First-principles data

DFT-PBEsol run on LaCo2Al intermetallic [#166] (remark: doubtful: it relaxed to a cell whose proportions differ from the given one's by over 8%) finished: unit cell volume (hexagonal axes, Z = 3) = 216.9 Å³
DFT-r2SCAN run on LaPtSi3 [I4mm] finished: unit cell volume = 183.7 Å³, number of formula units Z = 2